With r2SCAN, we obtain for Se in place of Ge or Si at the interface of Si on Si0.75Ge0.25(001) (1.66×10¹⁴ per cm²) (remark: the alloy is an ordered stand-in) an E(solute at interface) − E(solute in bulk Si0.75Ge0.25) of 0.00 eV, a solute segregation energy ΔE_seg referenced to a bulk-like site in Si of -0.04 eV and an energy to move the impurity from the Si0.75Ge0.25 interior to the silicon interior of 0.04 eV.
Calculations on Ga-site Mg at the interface of TiN(111) with GaN(10-10) (3.03 × 10¹⁴ atoms per square centimeter) with HSE06 (remark: the reference site may not be converged; a lone dopant may differ; an idealized interface; the same calculation in r2SCAN failed its lab check on Si and Ge) yield an E(solute at interface) − E(solute in bulk GaN) of -2.16 eV.
Calculations on Sn_Si substitutional impurity at the Sc3Si5(11-20)∥Si(001) interface (1.12 × 10¹⁴ atoms per square centimeter) with r2SCAN (remark: an idealized interface; this method failed its lab check) yield a solute segregation energy ΔE_seg referenced to a bulk-like site in Si of -0.65 eV, an E(solute at interface) − E(solute in bulk Sc3Si5) of -0.45 eV, a solute partitioning energy from silicon into Sc3Si5 of -0.19 eV and a ΔφBn, doped minus clean interface of 0.06 eV.
With HSE06, we obtain for O in place of As at the interface of ErAs(001) on GaAs(001), ending in As (1.56×10¹⁴ per cm²) (remark: the reference site may not be converged; a lone dopant may differ; an idealized interface; the same calculation in r2SCAN failed its lab check on Si and Ge) an E(solute at interface) − E(solute in bulk GaAs) of -3.13 eV, an E(solute at interface) − E(solute in bulk ErAs) of -1.20 eV and an impurity transfer energy from bulk GaAs to bulk ErAs of -1.92 eV.
Calculations on Sc in place of Ga or In at the interface of In0.25Ga0.75N on GaN(0001) (2.85×10¹⁴ per cm²) with HSE06 (remark: a nearly equal site gives another shift) yield an E(solute at interface) − E(solute in bulk GaN) of -0.09 eV, an E(solute at interface) − E(solute in bulk In0.25Ga0.75N) of -0.02 eV, an impurity transfer energy from bulk GaN to bulk In0.25Ga0.75N of -0.07 eV and a change in band lineup (In0.25Ga0.75N minus GaN) of 0.13 eV.
Calculations on N incorporated on the As sublattice at the AlAs-on-GaAs(001) interface (0.78 × 10¹⁴ atoms per square centimeter) with r2SCAN yield an E(solute at interface) − E(solute in bulk GaAs) of -1.25 eV, an E(solute at interface) − E(solute in bulk AlAs) of -0.02 eV and a change in band lineup (AlAs minus GaAs) of 0.00 eV.
Calculations on O in place of N at the interface of Pd(001) on GaN(0001) (0.71×10¹⁴ per cm²) with r2SCAN (remark: the reference site may not be converged; an idealized interface; this method failed its lab check on Si and Ge) yield an E(solute at interface) − E(solute in bulk GaN) of -1.35 eV.
With r2SCAN, we obtain for C_Ge or C_Si at the Ge/Si0.25Ge0.75(001) heterointerface (0.79 × 10¹⁴ atoms per square centimeter) (remark: the alloy is an ordered stand-in) an E(solute at interface) − E(solute in bulk Si0.25Ge0.75) of -0.03 eV, a solute segregation energy ΔE_seg referenced to a bulk-like site in Ge of -0.12 eV and a change in the band offsets of Ge relative to Si0.25Ge0.75 of 0.00 eV.